Calculated properties

an independent-particle absorption spectrum (r²SCAN, shifted to HSE06's gap) predicts that La3Al5O12 [Ia-3d] (gap: HSE06, wavelength: 589, thickness: 500) has a calculated offset of the absorption edge above Eg of 0.71 eV, a refractive index at 589 nm of 1.86 and a birefringence value (Δn) at λ = 589 nm of 0.000.

an independent-particle absorption spectrum (r²SCAN+rVV10, shifted to HSE06's gap) gives CaSn4Te5 [I4/mmm] a calculated offset of the absorption edge above Eg of 0.09 eV, a birefringence value (Δn) at λ = 589 nm of 2.070 and a refractive index at 589 nm of 3.42.

an independent-particle absorption spectrum (r²SCAN, shifted to HSE06's gap) predicts that Bi2(SO4)3 [C2/c] has a calculated offset of the absorption edge above Eg of 0.05 eV, a birefringence value (Δn) at λ = 589 nm of 0.059 and a refractive index at 589 nm of 1.77.